Compound, Symmetry, Functional, Result
TiIrO4, Cmmm, PBEsol, volume of the conventional unit cell (Z = 2) 126.3 Å³
Ti4Ni4In2BiSb, I-4, PET-OMat-S+D3(BJ) (machine-learned potential), volume of the conventional unit cell 411.4 Å³; number of atoms in the cell 24; volume per atom 17.14 Å³
(SBr2)(POBr3), P2_1/m, r2SCAN+D4, volume of the conventional unit cell 489.0 Å³; number of formula units Z 2
Tl4SiGeS10, P1, PET-OMat-S (machine-learned potential), volume of the conventional unit cell 488.6 Å³; number of formula units Z 1
CaYAgS3, R3m, r2SCAN, volume of the conventional unit cell (hexagonal axes) 841.0 Å³; number of atoms in the cell 36
PbSrSn2O6, P4/mmm, PBE, volume of the conventional unit cell 139.8 Å³; number of atoms in the cell 10
GeO2, Pnma, r2SCAN, volume of the conventional unit cell 121.5 Å³; number of formula units Z 4
MgIrCuAl, F-43m, MACE-MPA-0 (machine-learned potential), volume of the conventional unit cell (Z = 4) 227.7 Å³
Zn5HgSSe5, R3, PBEsol, "volume of the conventional unit cell (hexagonal axes, Z = 3) 817.2 Å³; volume per atom 22.70 Å³"
Sb2S2Se, R-3m, HSE06+D3(BJ), volume of the conventional unit cell (hexagonal axes) 357.9 Å³; number of formula units Z 3
Ti2CoPtNi2Zn2, C222, PET-OMat-S (machine-learned potential), volume of the conventional unit cell 210.6 Å³; number of atoms in the cell 16; volume per atom 13.16 Å³
monoclinic WO3, P21/c, PET-OMAD-S (machine-learned potential), volume of the conventional unit cell 440.5 Å³; number of formula units Z 8
ordered Mo0.5W0.5Co2Ni, Cmmm, PBEsol, volume of the conventional unit cell (16 atoms) 180.6 Å³; volume per atom 11.29 Å³
MgMo5Te8, F-43m, r2SCAN+SOC, volume of the conventional unit cell (Z = 4) 1502 Å³
ordered Cd0.8Zn0.2Te, I-4, r2SCAN+rVV10, volume of the conventional unit cell 663.4 Å³; number of atoms in the cell 20; volume per atom 33.17 Å³
elpasolite Cs2LiLuCl6, -, vdW-DF-C09, volume of the conventional unit cell (40 atoms) 1083 Å³
Pd7In3, C2/m, r2SCAN, volume of the conventional unit cell 325.6 Å³; number of atoms in the cell 20
K4ZnBi2, C222_1, PET-OMat-S (machine-learned potential), volume of the conventional unit cell (28 atoms) 1201 Å³
Ca2MoSeO8, I-4, r2SCAN, volume of the conventional unit cell (Z = 2) 305.7 Å³
Au4Be2Bi, Cmcm, r2SCAN, volume of the conventional unit cell 481.6 Å³; number of atoms in the cell 28
ordered Na0.5Li0.5BeP, P-3m1, r2SCAN, volume of the conventional unit cell (6 atoms) 93.82 Å³; volume per atom 15.64 Å³
TlTaBr5Cl3, P1, r2SCAN, volume of the conventional unit cell 316.0 Å³; number of formula units Z 1; volume per atom 31.60 Å³
TiPdS2, R-3m, r2SCAN, "volume of the conventional unit cell (hexagonal axes, Z = 3) 219.5 Å³"
C4H5NO4S, P-1, r2SCAN+rVV10, volume of the conventional unit cell (30 atoms) 290.3 Å³